DFT results

ordered SrTe0.75S0.25 in P2/c, No. 13
functional: r2SCAN+rVV10
formation energy: -2.11 eV atom⁻¹

AuHf3N in Pm-3m, No. 221
functional: r2SCAN
formation energy: -1.01 eV atom⁻¹

ZrInSbO6 in P21, No. 4
functional: r2SCAN+rVV10
formation energy: -2.43 eV atom⁻¹

Zn2AlIn3O8 in R-3m
functional: PBEsol
formation energy: -1.80 eV atom⁻¹

YLiF4 in I41/a, No. 88
functional: RPBE
formation energy: -3.64 eV atom⁻¹

Ga2TaGe2 in Pmma, No. 51
functional: r2SCAN
formation energy: -0.11 eV atom⁻¹

AlZn11Er in C2/m, No. 12
functional: r2SCAN
formation energy: -0.20 eV atom⁻¹

SnPbPoSe in R3m, No. 160
functional: r2SCAN+rVV10
formation energy: -0.37 eV atom⁻¹

Pb3Na2Cl8 in C2/m, No. 12
functional: r2SCAN+rVV10
formation energy: -1.59 eV atom⁻¹

C30H30ClNO6S in P1, No. 1
functional: r2SCAN+rVV10
formation energy: -0.17 eV atom⁻¹

PdNi2Sc6 in Immm, No. 71
functional: r2SCAN
formation energy: -0.43 eV atom⁻¹

Cr3C2 in Cmcm, No. 63
functional: r2SCAN
formation energy: 0.02 eV atom⁻¹
experimental value: Cr3C2 (orthorhombic, Pnma): formation enthalpy -87.8 kJ/mol (298 K)

Na2Co(NO3)4 in P21/c
functional: r2SCAN+U
formation energy: -0.87 eV atom⁻¹

LiH3Se2O6 in Pc, No. 7
functional: r2SCAN
formation energy: -1.10 eV atom⁻¹
experimental value: formation enthalpy -1371.7 kJ/mol (single crystal, 298.15 K, solution calorimetry)

PbBi2O4 in C2/m
functional: r2SCAN+rVV10
remark: doubtful: it relaxed to a cell whose proportions differ from the given one's by over 8%
formation energy: -1.15 eV atom⁻¹

NiRuMoW in Pmm2, No. 25
functional: PBEsol
formation energy: 0.04 eV atom⁻¹

IrHfCa in P4/nmm, No. 129
functional: r2SCAN
formation energy: -0.67 eV atom⁻¹

AuCu3-type Pd3Np
functional: r2SCAN
formation energy: -0.72 eV atom⁻¹

ZrRhBa2O6 in Fm-3m, No. 225
functional: r2SCAN
formation energy: -2.73 eV atom⁻¹

AuCuBa4 in P21/c, No. 14
functional: r2SCAN
formation energy: -0.25 eV atom⁻¹

Tl3AuTi4 in P4/mmm, No. 123
functional: optB88-vdW
remark: doubtful: it includes the strain energy of another functional's geometry
formation energy: 0.01 eV atom⁻¹

NiFe3Zr2 in P63/mmc, No. 194
functional: r2SCAN
formation energy: -0.20 eV atom⁻¹

Ag2Br2Cl in C2/c, No. 15
functional: r2SCAN+rVV10
formation energy: -0.46 eV atom⁻¹

Hf4C2BiSe in P-6m2, No. 187
functional: r2SCAN
formation energy: -0.98 eV atom⁻¹